First-principles data

With r2SCAN meta-GGA, we obtain for ordered Sr₀.₅Ca₀.₅HfO₃ (No. 44) a bulk modulus of 169 GPa.
With r2SCAN meta-GGA, we obtain for Cr2Pd4Pt3 (C2/m) a N(EF) with SOC of 1.09 per eV per atom.
Calculations on amorphous Sb52Se21Te14S13 with r2SCAN+rVV10 (remark: a learned potential made the glass) yield a harmonic cV at 500 K of 0.241 kJ/(kg K) and a harmonic cV at 600 K of 0.242 kJ/(kg K).
With r2SCAN+U, we obtain for Fe3O2(BO3) (Pnma) an energy separation to the next valence band of the same spin of 0.00 eV.
With r2SCAN+rVV10, we obtain for CdGdFrSe₃ (No. 63) a m*_DOS (electrons) of 13 mₑ, a conduction band effective density of states Nc at 300 K of 1.2e+21 cm⁻³, an energy separation to the next conduction band of the same spin of 0.00 eV, a valence-band hole effective mass of 0.98 mₑ, a mdh* of 1.4 mₑ and an effective density of states at the valence band edge at 300 K of 4.4e+19 cm⁻³.
Calculations on Ir₇Ni₂CoFe₂ (No. 65) (1 + 1 superlattice) with MACE-MPA-0 (machine-learned potential) yield a Hill-averaged shear modulus GH of 146.7 GPa, an E_Hill of 375.4 GPa, a frequency of the highest optical mode at Γ in the computed cell of 217.3 cm-1, a Voigt-Reuss-Hill Poisson ratio ν_VRH of 0.279, a longitudinal wave speed cL in a polycrystal of 5.319 km s⁻¹ and a transverse acoustic velocity vT in polycrystalline form of 2.943 km s⁻¹.
In the lab, unstrained GaAgSe2 (chalcopyrite, I-42d) shows a band gap of 1.83 eV (300 K). Calculations on GaAgSe₂ (No. 115) (+2.4% uniaxial strain along [110]) with HSE12 yield a theoretical VBM–CBM gap of 1.20 eV.
With r2SCAN meta-GGA, we obtain for RhU₂C₂ (No. 139) a saturation magnetic polarisation Js of 0.41 T and a degree of spin polarisation at the Fermi energy of 73 %.